DFT results

At the r2SCAN+U level, triclinic CrO6V3 (space group #1) (remark: the magnetic order is undecided) shows a net magnetic moment per f.u. of 0.00 μB.
According to r2SCAN, half-Heusler MnNiSb (space group #216) has a net magnetic moment per f.u. of 4.06 μB.
According to r2SCAN+U, triclinic B4FeLi4Mn3O12 (space group #1) has a net magnetic moment per f.u. of 0.00 μB.
At the r2SCAN level, Hf2TiN (space group P63/mmc) (remark: the magnetic order is undecided) shows a net magnetic moment per f.u. of 0.00 μB.
At the PBEsol level, tetragonal CoO4Pb2Zn (space group #123) (remark: another spin order may be lower) shows a net magnetic moment per f.u. of 2.00 μB.
According to PBE, monoclinic Fe2O13Ta2Ti3 (space group #6) has a net magnetic moment per f.u. of 0.00 μB.
At the r2SCAN+U level, orthorhombic Fe3Li2O5 (space group #63) shows a net magnetic moment per f.u. of 0.00 μB.
According to r2SCAN, monoclinic C2LaLiO6 (space group #15) has a net magnetic moment per f.u. of 0.00 μB.
According to r2SCAN+rVV10, trigonal Bi4CdTe7 (space group #164) has a net magnetic moment per f.u. of 0.00 μB.
According to r2SCAN, monoclinic CoK3O17Ti7 (space group #8) has a net magnetic moment per f.u. of 0.00 μB.
According to PBE, cubic Cs7Na5Se4 (space group #216) has a net magnetic moment per f.u. of 0.00 μB.
According to PBE, orthorhombic B2CoFe (space group #38) (remark: other calculations of this phase find no net moment) has a net magnetic moment per f.u. of 0.84 μB.
According to MS-B86bl, V6Mn4CoPd (space group I4/mmm) (remark: another spin order may be lower) has a net magnetic moment per f.u. of 1.64 μB.
According to r2SCAN+rVV10, hexagonal BaCl2 (barium chloride) (space group #189) has a net magnetic moment per f.u. of 0.00 μB.
At the r2SCAN+rVV10 level, rhombohedral IrO12Sc6 (space group #148) shows a net magnetic moment per f.u. of 0.00 μB.
According to r2SCAN+U, NaSr3FeO6 (space group R-3c) has a net magnetic moment per f.u. of 0.00 μB.